First-principles data

C11H21NO7 [P21] | r2SCAN+rVV10 | C 2p electron count per atom (filled states): 2.7 | mean energy of the filled carbon 2p states measured from the valence band edge: -5.15 eV | H 1s electron count per atom (filled states): 0.6 | mean energy of the filled hydrogen 1s states measured from the valence band edge: -5.36 eV | O 2p electron count per atom (filled states): 4.7 | mean energy of the filled oxygen 2p states measured from the valence band edge: -3.56 eV
CmRuCu [Imma] | r2SCAN meta-GGA | formation enthalpy with spin-orbit coupling: -0.246 eV per atom | DOS at EF with SOC: 0.65 per eV per atom
AgAu6Ga [Amm2] | r2SCAN meta-GGA | g(EF): 0.26 per eV per atom
SrMg3TiN4 [Cm] | r2SCAN meta-GGA | heat of formation: -1.23 eV per atom
Al3NPAs [Imm2], -1% uniaxial strain along [010] | r2SCAN meta-GGA | mean atomic volume: 17.0 A^3/atom
TaV2Cr4Mo [Pmmm] | N12 | mean atomic volume: 12.9 A^3/atom
FeSbTe [P21/c], (001) surface | r2SCAN meta-GGA | surface energy per unit area: 0.52 J m-2
nickel monoaluminide [P213] | r2SCAN meta-GGA | Al quadrupolar coupling magnitude: 6.84 MHz | highest zero-field quadrupole resonance frequency of the Al nuclei: 2.05 MHz
ZrAgIn [P-6m2] | r2SCAN meta-GGA | heat of formation: -0.25 eV per atom
Fe3Ni [P4/mmm] | r2SCAN meta-GGA | mean net atomic charge of Fe from Bader analysis: 0.13 e | mean net atomic charge of Ni from Bader analysis: -0.40 e
LaFe2Si2 [I4/mmm] | DFT (PBEsol) | heat of formation: -0.66 eV per atom
La2FeAlO6(1 0 0) surface [I4/m], 10.8 Å thick | PBEsol+DMFT (remark: not the ground state) | highest long-lived on-site d-electron moment in the paramagnetic (PM) phase: 4.686 μB | largest instantaneous d-shell magnetic moment: 4.714 μB